Simulation summary

- barium hafnium selenide (Ba2HfSe4) (P21/m, No. 11), shear strain of +2.25% between the [100] and [010] directions: HSE06 ⟨d_NN⟩ 2.712 Å, shortest Ba–neighbor distance in the first coordination shell 3.283 Å, maximum distance from Ba to its first-shell neighbors 3.907 Å
- Cd3Sn2Se3Te2 (R-3m, No. 166), using the Sn2Ge3Se3Te2 cell parameters: r²SCAN ⟨d_NN⟩ 2.939 Å, ⟨d_NN⟩ (Cd site, 6-fold coordination) 2.953 Å
- (001) Sb3Te2Se2 surface (C2/m, No. 12), 14.3 Å thick layer: r²SCAN ⟨d_NN⟩ 2.807 Å, extent of the slab's atomic coordinates along the surface normal 13.47 Å, min. internuclear distance 2.698 Å
- NbMo3CN3 (Amm2, No. 38), using the Zr3NbCN3 cell parameters: r²SCAN ⟨d_NN⟩ 2.145 Å, ⟨d_NN⟩ (Mo site, 6-fold coordination) 2.299 Å
- intermetallic RhCu2In (P4/mmm, No. 123), +2.4% strain along [001], no Poisson relaxation: r²SCAN ⟨d_NN⟩ 2.684 Å, shortest Cu–neighbor distance in the first coordination shell 2.684 Å, maximum distance from Cu to its first-shell neighbors 2.768 Å
- intermetallic Rh3Ir5 (I-4m2, No. 119): r²SCAN ⟨d_NN⟩ 2.695 Å, lattice parameter a 3.833 Å, c 15.34 Å, ⟨d_NN⟩ (Ir site, 12-fold coordination) 2.710 Å
- RhPdAs, (100) film, about 8 Å thick (on the ordered crystal's own axes), with Cu for the outermost Rh: PBEsol ⟨d_NN⟩ 2.403 Å, thickness d from the bottommost to the topmost atom 6.191 Å, shortest interatomic distance between a substituted site and the remainder of the film 2.324 Å
- intermetallic WV4 (I4/m, No. 87), (001)-plane biaxial strain: +2%, cell clamped out of plane: r²SCAN ⟨d_NN⟩ 2.640 Å, shortest V–neighbor distance in the first coordination shell 2.637 Å, maximum distance from V to its first-shell neighbors 3.094 Å
- Nb3AsP2 (Fdd2), (100) surface, 3.6 Å film: PBEsol ⟨d_NN⟩ 2.500 Å, extent of the slab's atomic coordinates along the surface normal 3.182 Å, min. internuclear distance 2.441 Å
- (11-20) intermetallic Au3Ag2In surface (P-6m2, No. 187), 7.4 Å thick layer: r²SCAN ⟨d_NN⟩ 2.783 Å, extent of the slab's atomic coordinates along the surface normal 6.827 Å, min. internuclear distance 2.705 Å
- tantalum silicide (Ta5Si3) (I4/mcm, No. 140), using the Pu5Si3 cell parameters: PBEsol ⟨d_NN⟩ 2.802 Å, average distance from the Ta site to the atoms in its nearest-neighbour shell 3.229 Å
- titanium telluride (Ti3Te2) (I4/mmm, No. 139), freestanding sheet, 3 layers thick: r²SCAN+D3(BJ) ⟨d_NN⟩ 2.805 Å, thickness d from the bottommost to the topmost atom 23.21 Å, average interlayer spacing 8.773 Å